First-principles data

r²SCAN+rVV10 run on BiAuSc2O6 [P1] finished: volume of the conventional unit cell = 502.0 Å³, number of atoms in the cell = 40
MACE-MPA-0 (machine-learned potential) run on Fe3Pt2Pd3 [P-4m2] finished: volume of the conventional unit cell (Z = 1) = 115.5 Å³, volume per atom = 14.44 Å³
r2SCAN run on gold(III) oxide [Fdd2] finished: volume of the conventional unit cell = 530.8 Å³, number of formula units Z = 8
r2SCAN run on Mg2ZrCu [I4/mmm] finished: volume of the conventional unit cell = 305.4 Å³, number of formula units Z = 4, volume per atom = 19.08 Å³
r2SCAN run on CaBiO2Cl [P21/m] finished: volume of the conventional unit cell (10 atoms) = 198.0 Å³, volume per atom = 19.80 Å³
r²SCAN+rVV10 run on IrB [P-6m2] finished: volume of the conventional unit cell (2 atoms) = 21.38 Å³, volume per atom = 10.69 Å³
PBEsol run on calcium orthogermanate [Ama2] finished: volume of the conventional unit cell = 368.5 Å³, number of atoms in the cell = 28
SevenNet-l3i5 (machine-learned potential) run on WMoSn [I4/mmm] finished: volume of the conventional unit cell = 230.4 Å³, number of formula units Z = 4, volume per atom = 19.20 Å³
r2SCAN run on Cu2GaAlS4 [P1] finished: volume of the conventional unit cell = 296.7 Å³, number of formula units Z = 2
PBE run on Fe3Ni2 [I4/mmm] finished: volume of the conventional unit cell = 114.0 Å³, number of atoms in the cell = 10
rev-vdW-DF2 run on GaAlS3 [Cmc21] finished: volume of the conventional unit cell (20 atoms) = 393.4 Å³
SevenNet-l3i5+D3(BJ) (machine-learned potential) run on NaScSn2O6 [P4/mmm] finished: volume of the conventional unit cell (Z = 1) = 127.6 Å³